DFT results

With DFT (r2SCAN), we obtain for K$_3$Ca$_2$RuO$_6$ (space group C2/m) a net magnetic moment of 0.00 μB per formula unit. Calculations on Hf$_2$NiP (space group P2$_1$/m) with DFT (r2SCAN) yield a total magnetic moment per formula unit of 0.00 μ_B. With r²SCAN+rVV10, we obtain for HoNiIn$_5$ (space group P4/mmm) (remark: 4f moments left out) a net moment per formula unit of 0.00 μB. Calculations on WBe$_2$C$_2$ (space group P$\bar{3}$m1) with DFT (r2SCAN) yield a magnetic moment of 0.00 μB/formula unit.